DFT results

Compound; Symmetry; Case; Functional; Remark; Result
Zn2GaAl3O8; R-3m; +1.2% biaxial strain in the (0001) plane; PET-MAD-S 1.6 (machine-learned potential); -; "mean lattice thermal conductivity at 300 K 20.13 W/(m K); lattice thermal conductivity across the c axis at 300 K 18.86 W/(m K); lattice thermal conductivity along the c axis at 300 K 22.68 W/(m K); mean lattice thermal conductivity at 300 K with a single isotope of each element 20.67 W/(m K)"
MnTe2; R-3m, no. 166; -; r²SCAN+rVV10; -; mean interband ε2 from 800 to 2500 nm 19
ordered YSn0.5Si0.5; Amm2, no. 38; -; r²SCAN; -; "wavelength (dip in reflectance) 670 nm; reflectance (dip in reflectance) 39 %"
W2As3; C2/m; (100) surface, ending in As over As, As and W; r²SCAN; -; tensile surface stress averaged over directions 2.9 N/m
WSi2 (110) (molybdenum disilicide structure) covered by Ga (010); -; -; r²SCAN+rVV10; -; "work of separation 2.38 J/m²; work of adhesion (at most twice the metal's surface energy) 2.38 J/m²; spacing 2.22 Å"
scheelite-type SrMoO4; I41/a; interstitial H; r²SCAN with HSE06 band edges; -; "zero phonon line (hole capture at charge 0) 3.91 eV; relaxation energy (hole capture at charge 0) 1.01 eV; mean phonon energy (hole capture at charge 0) 76 meV; lower bound on the Huang Rhys factor (hole capture at charge 0) 13.4; classical barrier to nonradiative capture (hole capture at charge 0) 2.07 eV; emission peak if radiative (hole capture at charge 0) 2.89 eV"
BaMgPt2Si; I-4m2, no. 119; -; GGA-PBEsol; -; "lowest optical phonon at the zone centre (negative if imaginary) 72.14 cm⁻¹; resistivity from phonons at 300 K (in the basal plane) 25.63 μΩ cm; resistivity from phonons at 300 K (along c) 56.92 μΩ cm; electron-phonon coupling constant λ 0.591; electrons' mean free path at 300 K 4.372 nm"
NaPr2RuO6; P21/c, no. 14; -; r²SCAN; 4f levels left out; "energy above hull 0.0 meV/atom; density 6.36 g/cm³; net moment without 4f moments 0.00 μB per formula unit"
PdIr3Se8; C2/m; -; r²SCAN+rVV10; -; "reflectance (450 nm) 39 %; reflectance (550 nm) 43 %; reflectance (633 nm) 46 %; reflectance (650 nm) 47 %"
Sc4Ti2MgZnN2; I4/mmm, no. 139; -; MACE-MPA-0 (machine-learned potential); -; lowest optical phonon at the zone centre (negative if imaginary) -31.83 cm⁻¹
Mg2TiPd9; P4/mmm, no. 123; neutral Pd_Mg center, 48 atoms per supercell; r²SCAN+D3(BJ); -; density of states within about 0.4 eV of the Fermi level 0.780 states/eV per atom
ZrPtSn; F-43m, no. 216; (100) surface plane, terminated by Pt over ZrSn, from the bulk band edges; r²SCAN; -; surface electron affinity 3.9 eV